Formula & Symmetry & System & Theory & Bulk modulus K [GPa] \\
\hline
Al$_2$ScLaO$_6$ & P4/mmm & 1:1 superlattice & DFT (PBEsol) & 212 \\
VInTe$_2$O$_8$ & P2$_1$/c & - & r²SCAN+U+rVV10 & 51 \\
BaPbAl$_4$O$_{14}$B$_4$ & P-1 & - & DFT (r2SCAN) & 51 \\
Ga$_4$PtSc$_5$ & P4/mmm & - & DFT (r2SCAN) & 94 \\